Calculated properties

Task: estimate the r²SCAN+rVV10 result for Sr3MgO (Pm-3m).
Answer: interband part of Im ε(ω) at a photon energy of 3 eV 5.8 and interband part of Im ε(ω) at a photon energy of 5 eV 2.0

Task: estimate the r²SCAN+rVV10 result for TaInI6 (C2/m, No. 12).
Answer: electronic DOS at the Fermi energy 0.042 per eV per atom

Q: What does mTASK give for Cu2SrSiS4 (I-42m, No. 121) (remark: doubtful)?
A: The average electron effective mass is 0.50 m_0.

Q: What does r2SCAN meta-GGA give for Y13La3O24 (P1, No. 1)?
A: The average Bader volume of La is 19.3 Å3, the average Bader volume of Y is 13.1 Å3 and the average Bader volume of O is 16.4 Å3.

Q: What does r²SCAN+U+rVV10 give for CuK3Cl5 (I422, No. 97)?
A: The magnetic Curie temperature is 0.66 K, the magnetic transition temperature (MFA) is 1.0 K, the TCW is 1.0 K, the magnon energy bandwidth is 1.2 meV, the spin wave stiffness parameter Dsw is 2.9 meV Å² and the exchange stiffness constant Aex is 0.00 pJ/m.

Q: What does r²SCAN+rVV10 give for V3NbTe8 (Cm, No. 8) (remark: metallic, and in good metals electrons carry most of the heat)?
A: The B/G is 1.91, the longitudinal sound velocity is 2.81 km s⁻¹, the shear-wave speed cs is 1.56 km s⁻¹, the mean sound velocity vm is 1.74 km s⁻¹, the Debye temperature (ΘD) is 173 K and the minimum phonon thermal conductivity is 0.37 W/(m K).

Task: estimate the r2SCAN meta-GGA result for Nb3N (Pnma, No. 62).
Answer: solar absorptance of an opaque sample 40 %, luminous transmittance T_lum for a 10 nm thin film 16 %, width of the hyperbolic region 0.00 eV and average imaginary part of the interband relative permittivity (800–2500 nm) 51

Q: What does HSE06 hybrid DFT give for UCeK2N4 (P2/m, No. 10)?
A: The calculated direct gap Eg^dir is 2.83 eV, the calculated band gap including spin-orbit coupling is 2.31 eV and the calculated minimum direct band gap with spin-orbit coupling is 2.55 eV.

Q: What does r2SCAN meta-GGA give for TiCr2Na2Se6 (C2/m, No. 12)?
A: The chromium site moment is 2.91 Bohr magnetons and the titanium site moment is 0.08 Bohr magnetons.

Q: What does r2SCAN meta-GGA give for In4PdNiSr2 (Amm2, No. 38)?
A: The Vzz(Ni) is -2.59 ×10²¹ V/m², the EFG asymmetry parameter η at the Ni site is 0.33, the magnitude of CQ(Ni) is 10.1 MHz, the highest Ni NQR frequency is 5.16 MHz, the Vzz(Pd) is 7.50 ×10²¹ V/m² and the EFG asymmetry parameter η at the Pd site is 0.11.

Task: estimate the r2SCAN meta-GGA result for Al2Ir3Ta (P4/mmm, No. 123).
Answer: enthalpy of formation -0.96 eV/atom

Q: What does r²SCAN+rVV10 give for KSc(C2O4)2·2H2O (P6_222, No. 180)?
A: The stiffness matrix element C11 is 60.4 GPa, the stiffness matrix element C12 is 33.0 GPa, the stiffness matrix element C13 is 42.9 GPa, the stiffness matrix element C33 is 63.5 GPa and the stiffness matrix element C44 is 13.6 GPa.